{"formula": "Sr2AuGe3", "sg": "Fmmm", "xc": "r²SCAN", "N(EF) [per eV per atom]": 0.13}
{"formula": "MgSbSe2Br", "sg": "C2/m", "xc": "r2SCAN+rVV10", "formation enthalpy [eV atom⁻¹]": -0.95}
{"formula": "Ba3Ag2Ga4", "sg": "C2/m", "xc": "r²SCAN", "C_abs/V of a small sphere in water (400–700 nm) [μm²/μm³]": 27, "C_abs/V of a small sphere in water (700–1350 nm) [μm²/μm³]": 6.5}
{"formula": "α-PbO2-type germanium oxide", "case": "N substituting for O, at the allowed chemical potentials that minimize its formation energy", "xc": "r2SCAN with HSE06 band edges", "energy of defect formation with the Fermi level at the gap centre [eV]": 2.55}